{"compound": "Na2TlPaTe4", "space_group": "P2/m", "method": "r2SCAN+rVV10", "average volume per atom [Å³/atom]": 33}
{"compound": "SrZnGe", "space_group": "P63/mmc", "method": "r2SCAN", "closest Zn–Ge contact distance [angstrom]": 2.51, "closest Sr–Zn contact distance [angstrom]": 3.37}
{"compound": "Cs3Ag3As2", "space_group": "R-3m", "method": "r2SCAN", "second-order elastic constant C33 [GPa]": 39.65, "second-order elastic constant C44 [GPa]": 9.02, "isotropic Poisson ratio (VRH)": 0.337, "polycrystalline longitudinal sound velocity [km s⁻¹]": 2.418, "vt (polycrystal) [km s⁻¹]": 1.200, "Debye temperature from elastic constants [K]": 124.5}
{"compound": "Cd5HgS3Te3", "space_group": "Cm", "system": "-0.8% biaxial strain in the (001) plane", "method": "HSE06", "longest center-to-vertex distance in the Hg coordination polyhedron [angstrom]": 2.782, "strain perpendicular to the (001) plane [%]": 0.878}
{"compound": "ScGaAl2N4", "space_group": "P-42m", "method": "r2SCAN", "wavenumber of the lowest-lying optical phonon at the Brillouin zone centre (negative if imaginary) [cm⁻¹]": 207.7, "average lattice thermal conductivity at 300 K [W/m·K]": 71.39, "phonon thermal conductivity perpendicular to the c-axis at 300 K [W/m·K]": 72.73, "c-axis κ_lat at 300 K [W/m·K]": 68.71, "average lattice thermal conductivity of the isotopically pure crystal at 300 K [W/m·K]": 73.14}
{"compound": "CsLaCdPo3", "space_group": "Cmcm", "method": "r2SCAN+rVV10", "energy above the convex hull [meV per atom]": 0.0, "cohesive energy [eV per atom]": 3.43, "crystallographic density Dx [g/cc]": 6.78, "ΔHf (incl. SOC) [eV per atom]": -1.063}
{"compound": "C14H10HgN6S2", "space_group": "C2/c", "method": "r2SCAN+rVV10", "average second-order on-site IFC of Hg atoms [N/m]": 108, "average second-order on-site IFC of C atoms [N/m]": 802, "average second-order on-site IFC of N atoms [N/m]": 599, "average second-order on-site IFC of H atoms [N/m]": 230, "average second-order on-site IFC of S atoms [N/m]": 219}
{"compound": "IrSF", "space_group": "P3m1", "method": "r2SCAN + SOC", "remark": "The undoped crystal's own electrons and holes change the coefficient by 10 μV/K or more up to 10¹⁸ per cm³ at 900 K, and the second set's often at heavier doping and lower temperature too. Those values hang on the gap, and on giving electrons and holes the same relaxation time. r2SCAN usually makes a gap too narrow. HSE06 gives these bands a gap of 1.90 eV", "σa/τ (undoped, 600 K) [×10¹⁸ per Ω m s]": 0.00011, "σa/τ (undoped, 900 K) [×10¹⁸ per Ω m s]": 0.0090, "intrinsic σ/τ along c at 600 K [×10¹⁸ per Ω m s]": 0.00021, "intrinsic σ/τ along c at 900 K [×10¹⁸ per Ω m s]": 0.014}
{"compound": "ScRhAuZn", "space_group": "F-43m", "system": "197Au Mössbauer spectrum", "method": "r2SCAN", "ΔEQ(Au) [mm/s]": 0.00}
{"compound": "Zr2Ni2GaBi", "space_group": "I-42d", "method": "r2SCAN", "remark": "signs depend on the cell's orientation", "piezoelectric strain tensor component d14 [pC/N]": -1.3, "piezoelectric strain tensor component d36 [pC/N]": -0.4}
{"compound": "rhombohedral AgScO2(11-20)/monoclinic ZnV2O6(201)", "method": "r2SCAN+rVV10 with HSE06 band edges", "valence band step from ZnV2O6 to AgScO2 [eV]": 2.18, "conduction band step from ZnV2O6 to AgScO2 [eV]": 2.12}
{"compound": "V4OF11", "space_group": "C2", "method": "r2SCAN+U", "asymptotic Curie temperature [K]": 368}
{"compound": "OsO(PO4)", "space_group": "C2/c", "method": "r2SCAN", "energy above the convex hull [meV per atom]": 0.0, "cohesive energy [eV per atom]": 5.37, "crystallographic density Dx [g/cc]": 5.80, "ΔHf (incl. SOC) [eV per atom]": -1.704}
{"compound": "YNbPd2Sn2", "space_group": "Pmn2_1", "system": "conduction-band electrons", "method": "HSE06 + SOC", "maximum S²σ/τ at 300 K [×10¹⁰ W/(m K² s)]": 9.2, "maximum S²σ/τ at 600 K [×10¹⁰ W/(m K² s)]": 25, "maximum S²σ/τ at 900 K [×10¹⁰ W/(m K² s)]": 40}
{"compound": "Ra2SH2", "space_group": "I4/mmm", "method": "TASK", "absorption edge at α = 10 μm⁻¹ [eV]": 4.866, "optical reflectance for 589 nm light [%]": 10.41, "real refractive index (589 nm)": 1.953, "k (589 nm)": 0.000, "real refractive index (193 nm)": 2.551, "k (193 nm)": 0.784}
{"compound": "V6CrGe", "space_group": "Pm-3", "system": "neutral Cr monovacancy (v_Cr), 32-atom cell, from the pure elements", "method": "TPSS", "remark": "doubtful: it includes the strain energy of another functional's geometry", "defect formation enthalpy ΔHf [eV]": 3.0}